G₀W₀@r2SCAN (with r2SCAN's spin-orbit coupling added) gives InRbTe2 in I4/mcm, no. 140 a calculated excess of the least direct gap over the band gap by G0W0 with spin-orbit coupling of 0.49 eV.

DFT-r2SCAN predicts that Ag2CaMg2 in I4/mmm, no. 139 (biaxial ε_∥ = +1%, (100) plane) has a lattice constant c of 12.69 Å, a density of 4.316 g/cm³, a mean distance to the nearest neighbour of 2.878 Å, a shortest distance from Ag to its first shell of neighbours of 2.723 Å and a longest distance from Ag to its first shell of neighbours of 2.812 Å.

r2SCAN+rVV10 predicts that C14H14OSe in P-1, no. 2 has an energy above hull of 158 meV/atom, a cohesive energy of 4.95 eV/atom and a density of 1.60 g/cm³.

DFT-r2SCAN predicts that DyNiIn2 in Cmcm has a resistivity rise at 300 K of 0.35 % per K, a resistivity at 77 K of 4.7 μΩ cm, a resistivity of 8nm wire along best of three axes at 300 K of 30 μΩ cm, a current weighted mean free path at 300 K of 8.9 nm, a Drude lifetime at 300 K of 15 fs and an electronic thermal conductivity by Wiedemann Franz at 300 K of 31 W/(m K).

r2SCAN+U predicts that CrCuF5 in C2/m, no. 12 has a formation energy of -2.51 eV per atom.

DFT-r2SCAN predicts that the neutral oxygen vacancy in O5SiV2 in I41/amd, no. 141 (μ_O at the O-rich limit) has a formation energy of 5.77 eV.

r2SCAN+SOC gives Cu2GeK2S4 in P2/c, no. 13 a undoped Seebeck coefficient (best conducting, 900 K) of -852 μV/K and a undoped Seebeck coefficient (second, 900 K) of -589 μV/K.

r2SCAN+rVV10 predicts that AgMgGaTe3 in C2221 (temperature: 300) has a lattice thermal conductivity in its best direction at 300 K by the Boltzmann equation in r2SCAN of 2.03 W/(m K), a mean lattice thermal conductivity with one isotope of each element at 300 K by the Boltzmann equation in r2SCAN of 1.81 W/(m K), a share of the heat-carrying phonons' scattering that is by four-phonon collisions in r2SCAN with dispersion forces at 300 K of 22.9 %, a free path beyond which half of the heat is carried at 300 K by the Boltzmann equation in r2SCAN of 75.0 nm, a lattice thermal conductivity along a at 300 K by the Boltzmann equation in r2SCAN of 1.92 W/(m K) and a lattice thermal conductivity along b at 300 K by the Boltzmann equation in r2SCAN of 1.44 W/(m K).